KCaIBr₂ (space group Cmcm) by r²SCAN+rVV10 -> electron effective mass along [100] 0.45 m0, electron effective mass along b 1.1 m0, conduction-band effective mass along c 2.4 m0
LiHgBr₃ (space group Cmc2₁) by r²SCAN+rVV10 -> conduction-band effective mass along c 0.36 m0, electron effective mass along [100] 0.47 m0, electron effective mass along b 0.72 m0
Sr2GeSe2S2 (space group Ama2) by r²SCAN+rVV10 -> electron effective mass along [100] 0.48 m0, conduction-band effective mass along c 0.51 m0, electron effective mass along b 0.74 m0
ThNI (space group P4/nmm) by r²SCAN+rVV10 -> ab-plane effective electron mass 0.56 m0, conduction-band effective mass along c 6.1 m0
C16H12N2O3 (space group P-1) by r²SCAN+rVV10 -> conduction-band effective mass at 20° from the normal to the (001) plane 1.8 m0, electron effective mass at 13° from the a axis 3.1 m0, electron effective mass along a direction 21° from [1−10] 6.0 m0
ordered LaI₀.₅Br₂.₅ (space group Pm) by r²SCAN+rVV10 -> electron effective mass along a direction 5° from [101] 23 m0, electron effective mass along a direction 7° from [10−1] 23 m0
CsAgSeBr₆ (space group P312) by r²SCAN+rVV10 -> ab-plane effective electron mass 9.3 m0, conduction-band effective mass along c 4.3 m0
ZrV₂Se₄ (space group Cm) by r2SCAN meta-GGA -> electron effective mass along b 0.56 m0, conduction-band effective mass at 29° from the normal to the (001) plane 1.3 m0, electron effective mass along a direction 10° from [10−1] 11 m0